Simulation summary

We ran PET-OMat-S (machine-learned potential) on CCuPS (No. 6) and found that its conventional cell volume is 156.3 Å³, its number of atoms in the cell is 8 and its volume per atom is 19.54 Å³.

When rocksalt PSn is calculated with PBEsol, the conventional cell volume (Z = 4) is 167.9 Å³.